Simulation summary

C16H10ClNO2 (space group P-1) | r2SCAN+rVV10 | hole mass (at 21° from [1−11]) 12 m_e | hole mass (at 14° from [110]) 22 m_e | hole mass (at 5° from [1−1−1]) 29 m_e
MoY3O7 (space group C222_1) | r2SCAN+U | hole mass (along c) 1.8 m_e | hole mass (along b) 3.2 m_e | hole mass (along a) 6.5 m_e
GaAuS2 (space group Cc) | r2SCAN | hole mass (along c) 0.26 m_e | hole mass (along b) 0.50 m_e | hole mass (normal to the bc plane) 1.9 m_e
TmPr2Cs3S6 (space group C2/m) | r2SCAN+rVV10 | hole mass (along a) 0.79 m_e | hole mass (along b) 0.79 m_e | hole mass (normal to the ab plane) 4.3 m_e
C6H13ClN2 (space group Cmc2_1) | r2SCAN+rVV10 | hole mass (along c) 9.1 m_e | hole mass (along a) 24 m_e
SnLiNaSe2 (space group C2/m) | r2SCAN+rVV10 | hole mass (at 2° from [10−1]) 1.5 m_e | hole mass (at 25° from the normal to the ab plane) 2.0 m_e | hole mass (along b) 2.5 m_e
MnSb2O4 (space group P42/mbc) | r2SCAN+U | hole mass (along c) 1.6 m_e
KH3FPO4 (space group P2_1/c) | r2SCAN | hole mass (at 2° from c) 4.0 m_e | hole mass (along b) 7.2 m_e
Pd(SO4)2·2H2O (space group P2_1/c) | r2SCAN+rVV10 | hole mass (at 9° from a) 14 m_e | hole mass (along b) 17 m_e | hole mass (at 9° from the normal to the ab plane) 26 m_e
CsSi (space group I4_1/acd) | r2SCAN | hole mass (in the ab plane) 1.9 m_e | hole mass (along c) 3.4 m_e
Bi2In4S9 (space group P21/m) | r2SCAN+rVV10 | hole mass (along a) 1.1 m_e | hole mass (along b) 1.8 m_e | hole mass (normal to the ab plane) 5.7 m_e
In4CdP4S (space group R3m) | r2SCAN+rVV10 | hole mass (in the ab plane) 0.47 m_e | hole mass (along c) 20 m_e
Ag2SeF6 (space group P4_2/mnm) | r2SCAN | hole mass (in the ab plane) 1.8 m_e | hole mass (along c) 38 m_e
RuTlLiCl6 (space group P312) | r2SCAN+rVV10 | hole mass (in the ab plane) 11 m_e
Zn3TeO6 (space group R3) | r2SCAN | hole mass (in the ab plane) 2.8 m_e | hole mass (along c) 6.9 m_e
Tl2MnF5·H2O (space group Cmcm) | r2SCAN+U+rVV10 | hole mass (along c) 0.97 m_e
Rb2K2IrO4 (space group C2/m) | r2SCAN | hole mass (at 2° from a) 20 m_e | hole mass (along b) 33 m_e
AgSrO2 (space group C2/m) | r2SCAN | hole mass (along b) 0.37 m_e | hole mass (at 10° from [10−1]) 1.0 m_e | hole mass (at 27° from [101]) 3.9 m_e
KTbTeSe (space group R3m) | r2SCAN+rVV10 | hole mass (in the ab plane) 0.43 m_e | hole mass (along c) 3.0 m_e
RbI3 (space group Pnma) | r2SCAN+rVV10 | hole mass (along a) 2.1 m_e | hole mass (along b) 3.5 m_e | hole mass (along c) 4.8 m_e
InYO3 (space group P6_3/mmc) | r2SCAN | hole mass (in the ab plane) 3.0 m_e | hole mass (along c) 2.0 m_e
NpBr3 (space group P6_3/m) | r2SCAN+rVV10 | hole mass (along c) 22 m_e
RbClO3 (space group R3m) | r2SCAN | hole mass (in the ab plane) 6.5 m_e | hole mass (along c) 2.2 m_e
RbCaFe2Br8 (space group P-1) | r2SCAN+U+rVV10 | hole mass (at 12° from b) 14 m_e | hole mass (at 16° from the normal to the ab plane) 49 m_e
CoNa2Si4O10 (space group P-1) | r2SCAN+U | hole mass (at 10° from a) 28 m_e
AuSrSbTe3 (space group P2_1/m) | r2SCAN+rVV10 | hole mass (along b) 0.27 m_e | hole mass (along a) 2.7 m_e | hole mass (normal to the ab plane) 24 m_e
BaScPuO6 (space group P-31c) | r2SCAN | hole mass (in the ab plane) 4.9 m_e | hole mass (along c) 2.0 m_e
HfRb2Si2O7 (space group P2_1/m) | r2SCAN | hole mass (along b) 1.4 m_e | hole mass (along [101]) 2.2 m_e | hole mass (at 14° from [10−1]) 35 m_e
CoPbCaF6 (space group P-31c) | r2SCAN+U | hole mass (in the ab plane) 13 m_e | hole mass (along c) 30 m_e
stoiberite (V2Cu5O10) | r2SCAN | hole mass (along b) 2.3 m_e | hole mass (at 2° from c) 3.1 m_e | hole mass (at 2° from the normal to the bc plane) 43 m_e
NiBiCaO5 (space group P2_1/c) | r2SCAN+U | hole mass (along b) 5.6 m_e | hole mass (at 6° from c) 8.4 m_e | hole mass (at 6° from the normal to the bc plane) 44 m_e
Ca3SiO4Br2 (space group P-1) | r2SCAN | hole mass (along b) 1.2 m_e | hole mass (at 3° from the normal to the bc plane) 26 m_e | hole mass (at 12° from the normal to the ab plane) 48 m_e